Calculated properties

HSE06 run on HfTe4 [P4/mcc] finished: cell volume V = 317.6 Å³, number of formula units Z = 2
r2SCAN run on rhombohedral Pt3Ag5 [R-3m] finished: cell volume V (hexagonal axes, 24 atoms) = 392.0 Å³
PBE run on 4H-ZnS finished: cell volume V (8 atoms) = 161.7 Å³
r2SCAN+U run on orthorhombic NaFe4In2SbO12 [Pmma] finished: cell volume V (40 atoms) = 469.2 Å³
PET-OMAD-S (machine-learned potential) run on trigonal Ag2F [P-3m1] finished: cell volume V (Z = 1) = 43.01 Å³, volume per atom = 14.34 Å³
r2SCANh run on orthorhombic PdP2S6 [Pmna] finished: cell volume V (Z = 2) = 408.3 Å³
r2SCAN run on monoclinic ScCuSe2 [C2/m] finished: cell volume V = 332.1 Å³, number of formula units Z = 4
PET-MAD-S 1.6+D3(BJ) (machine-learned potential) run on Hg2STe [P3m1] finished: cell volume V = 120.6 Å³, number of formula units Z = 1
r2SCAN run on trigonal Fe5Sn [P-3m1] finished: cell volume V = 78.84 Å³, number of formula units Z = 1, volume per atom = 13.14 Å³
MACE-MPA-0 (machine-learned potential) run on SnGe3Se3Te [Cm] finished: cell volume V = 417.0 Å³, number of atoms in the cell = 16
SevenNet-l3i5 (machine-learned potential) run on monoclinic RuPd3Ni2 [P2/m] finished: cell volume V = 83.25 Å³, number of atoms in the cell = 6
GFN1-xTB (tight binding) run on monoclinic Sn4PbGe3 [Pm] finished: cell volume V (Z = 1) = 243.3 Å³, volume per atom = 30.41 Å³
MACE-MPA-0 (machine-learned potential) run on orthorhombic VSiC2 [Pmn21] finished: cell volume V = 87.98 Å³, number of atoms in the cell = 8
LDA run on hexagonal ordered W0.5Mo0.5SSe [P-6m2] finished: cell volume V = 108.8 Å³, number of atoms in the cell = 6, volume per atom = 18.14 Å³
PBEsol run on trigonal VMoSiC3 [P3m1] finished: cell volume V (6 atoms) = 67.90 Å³
r2SCAN run on MgSc2In [Pmmm] finished: cell volume V (Z = 1) = 90.57 Å³
PBEsol run on tetragonal Nb2VAu2 [I4/mmm] finished: cell volume V = 163.9 Å³, number of atoms in the cell = 10
r2SCAN+rVV10 run on triclinic Pd4Ag7Au [P1] finished: cell volume V = 193.1 Å³, number of formula units Z = 1
r2SCAN run on monoclinic Rb4CrSe3 [Cc] finished: cell volume V = 1214 Å³, number of atoms in the cell = 32
r2SCAN run on monoclinic Rb2K4S3 [C2/m] finished: cell volume V = 1282 Å³, number of atoms in the cell = 36
SevenNet-l3i5 (machine-learned potential) run on FeNiB2 [Amm2] finished: cell volume V (Z = 2) = 65.30 Å³
r2SCAN run on orthorhombic CrSnF7 [C2221] finished: cell volume V = 442.1 Å³, number of atoms in the cell = 36, volume per atom = 12.28 Å³
rev-vdW-DF2 run on monoclinic Mg2RhAl2In [C2/m] finished: cell volume V = 219.0 Å³, number of formula units Z = 2
MACE-MPA-0 (machine-learned potential) run on monoclinic TaVNbTe6 [Cm] finished: cell volume V (18 atoms) = 488.4 Å³, volume per atom = 27.13 Å³